Calculated properties

compound; functional; remark; ε∞; static relative permittivity
amorphous Ge30Se70; r²SCAN+rVV10; a learned potential made the glass; 5.95; 8.04